Electrons in BaTa2O3(PO4)2 (space group R-3m) was studied in r2SCAN + spin-orbit coupling, where its Seebeck coefficient at 600 K and a carrier concentration of 1e+18 cm⁻³ equals -625 μV K⁻¹, its Seebeck coefficient at 600 K and a carrier concentration of 1e+19 cm⁻³ equals -428 μV K⁻¹, its Seebeck coefficient at 600 K and a carrier concentration of 1e+20 cm⁻³ equals -242 μV K⁻¹ and its Seebeck coefficient at 600 K and a carrier concentration of 1e+21 cm⁻³ equals -141 μV K⁻¹.
Within r²SCAN, CdBeSe2 (space group Pna21) is found to have an average volume per atom of 22 Å^3/atom.
Within r2SCAN with HSE06's shift, glassy Si35Ge29Se36 (remark: a learned potential made the glass) is found to have a refractive index at a wavelength of 1550 nm of 3.274.
Free holes in SrYCuSe2S (space group Cmcm) was studied in HSE06 + spin-orbit coupling, where its Seebeck coefficient at 300 K and a carrier concentration of 1e+18 cm⁻³ equals 481 μV K⁻¹, its Seebeck coefficient at 300 K and a carrier concentration of 1e+19 cm⁻³ equals 292 μV K⁻¹, its Seebeck coefficient at 300 K and a carrier concentration of 1e+20 cm⁻³ equals 138 μV K⁻¹ and its Seebeck coefficient at 300 K and a carrier concentration of 1e+21 cm⁻³ equals 47 μV K⁻¹.
melt-quenched amorphous Fe80B14Si6 was studied in r²SCAN (remark: a learned potential made the glass), where its harmonic heat capacity at 500 K equals 0.494 kJ/(kg K) and its harmonic heat capacity at 600 K equals 0.502 kJ/(kg K).
Within r²SCAN, CoInUS3 (space group Cmcm) is found to have an average volume per atom of 24 Å^3/atom.
Hf3NbRu2 (space group P4/mmm) was studied in r²SCAN, where its spectral width of the hyperbolic regime equals 0.00 eV and its mean imaginary part of the interband dielectric function from 800 to 2500 nm equals 34.
Within r²SCAN, K2PtO2 (space group Cmc21) is found to have a number of electrons in occupied 3p states per K atom of 5.9, a centroid of the occupied K 3p PDOS (E_VBM = 0) of -14.31 eV, a number of electrons in occupied 5d states per Pt atom of 8.4, a centroid of the occupied Pt 5d PDOS (E_VBM = 0) of -2.66 eV, a number of electrons in occupied 2p states per O atom of 5.1 and a centroid of the occupied O 2p PDOS (E_VBM = 0) of -3.72 eV.